Computed values

Compound; Symmetry; Method; Volume-normalized absorption cross section of a small nanosphere in water (400–700 nm) [μm²/μm³]; Volume-normalized absorption cross section of a small nanosphere in water (700–1350 nm) [μm²/μm³]
Hf3AlN; Cmcm, #63; r2SCAN; 16; 6.6
Ag2GaAl6; Immm; r2SCAN; 5.7; 1.4
PdTeSe; Pmn21; r2SCAN; 25; 7.1
Pd5Pt6In; Immm; r2SCAN; 14; 2.7
CaMgSn5; Cmmm, #65; r2SCAN; 9.1; 2.7
Ba2ZnIn7; P-4m2, #115; r2SCAN; 12; 5.1
La2AuAl6Ge4; R-3m, #166; r2SCAN; 11; 5.9
MgFeRh4Ga2; P4/mmm; r2SCAN; 12; 4.7